BEEF-vdW gives Na2HgBr3Cl (Amm2) a highest zone-center phonon frequency of the computed cell of 233.3 cm^-1 and a ΔH_mix relative to Na2HgBr4 (Cmmm) and Na2HgCl4 (Cmmm) of 5.537 meV per atom.
DFT (r2SCAN) predicts that Ir4AlB3 (Pmmm, no. 47) has an imaginary part of the interband dielectric function at 3 eV of 15 and an imaginary part of the interband dielectric function at 5 eV of 11.